DFT results

Compound, Symmetry, Method, Remark, Result
GaIn₃P₄, P4̄3m, DFT (PBE), -, cell volume V (8 atoms) 199.6 Å³
rock salt TiC, -, r2SCAN0, -, cell volume V 79.76 Å³; number of atoms in the cell 8
AgW₂, Fmmm, PET-OMAD-S (machine-learned potential), -, cell volume V 191.7 Å³; number of formula units Z 4
AuCoCaGe₂, I4̄m2, HSE06 hybrid DFT, doubtful, cell volume V 190.6 Å³; number of formula units Z 2
SiSn, I4̄m2, DFT (PBE), -, cell volume V (4 atoms) 89.32 Å³
Lu3Pd6Ag2Au, C2/m, HSE12s, -, cell volume V 419.5 Å³; number of formula units Z 2
Al₆Sr, P4/mmm, MACE-MPA-0 (machine-learned potential), -, cell volume V (7 atoms) 153.3 Å³; volume per atom 21.90 Å³
GaTlSeTe, Pm, MACE-MPA-0 (machine-learned potential), -, cell volume V (16 atoms) 490.1 Å³
C-type Lu₂Si₂O₇, -, r2SCAN meta-GGA, -, cell volume V (Z = 2) 275.9 Å³
Ga₅Sr₅Si₃H₂, R3m, r2SCAN meta-GGA, -, "cell volume V (hexagonal axes, Z = 3) 1030 Å³"
Ag23InBAs7S32, Cm, r2SCANh, -, cell volume V 2845 Å³; number of atoms in the cell 128
wurtzite MgTe, -, PET-OMat-S (machine-learned potential), -, cell volume V 138.1 Å³; number of atoms in the cell 4
cubic SnTe, -, r2SCAN+rVV10, -, cell volume V 253.4 Å³; number of atoms in the cell 8
K₂TeI₆, Fm3̄m, r2SCAN meta-GGA, -, cell volume V 1602 Å³; number of formula units Z 4; volume per atom 44.49 Å³
PdTi₄Hf₂Sb, Pm, HSE06 hybrid DFT, -, cell volume V 144.8 Å³; number of formula units Z 1; volume per atom 18.10 Å³
C₂₂H₁₄Br₂O₂, P1̄, r2SCAN+rVV10, -, cell volume V (Z = 2) 824.8 Å³; volume per atom 10.31 Å³